Computed values

Compound, Space group, Functional, "Acoustic phonons' share of the holes' resistance, to the nearest 5% [%]", Momentum relaxation time of holes [fs], "Hole mobility from full matrix elements, along the best axis [cm²/(V s)]", "Size of the Seebeck coefficient with 10¹⁸ holes per cm³, by that model [μV/K]", Holes' density-of-states mass on HSE06's bands [mₑ], "Weighted hole mobility, the mobility times the density-of-states mass to the power 3/2 [cm²/(V s)]"
sulvanite copper niobium sulfide, -, "PBEsol, with HSE06's band energies", 20, 85, 150, 510, 1.26, 220
B3 magnesium telluride, -, "PBEsol, with HSE06's band energies", 20, 19, 38, 490, 1.42, 64
RhAsS, P213, "PBEsol, with HSE06's band energies", 5, 84, 370, 480, 1.52, 690
BaHoAgSe3, Cmcm, "PBEsol, with HSE06's band energies", 0.00, 12, 57, 430, 0.63, 17